DFT results

| Crystal | Space group | Functional | Calculated least direct gap slope with log volume [eV] | Hydrostatic bulk modulus [GPa] |
|---|---|---|---|---|
| NbBaO₂N | P4mm | DFT-r2SCAN | 13.1 | 76.8 |
| Ba3LaTa3O12 | R3m | DFT-r2SCAN | -1.30 | 135 |